formula	symmetry	system	method	remark	result	measured
AlInWO6	P312	(10-10) in-plane biaxial strain of -1%	r2SCAN	-	c 4.320 Å; crystallographic density Dx 7.498 g/cm^3; mean NN distance 1.938 Å; minimum first-shell distance around O 1.907 Å; longest O bond length in the first coordination shell 2.133 Å; ε⊥ (normal to the (10-10) plane) 0.806 %	-
In10PN	P2/m	-	PBEsol	doubtful: the cells may differ in a second way, such as a distortion that only some of them made, so their differences needn't come from the stated change	c 12.40 Å; angle between the a and c axes of the conventional cell 98.79 °	-
ZnSiSb2	I-42d	(100) in-plane biaxial strain of +1%	HSE06	-	c 12.06 Å; crystallographic density Dx 5.016 g/cm^3; mean NN distance 2.612 Å; minimum first-shell distance around Zn 2.654 Å; longest Zn bond length in the first coordination shell 2.656 Å; ε⊥ (normal to the (100) plane) -0.897 %	-
CaZnOS	P63mc	-	PBE	-	c 11.481 Å	c = 11.401 Å (hexagonal)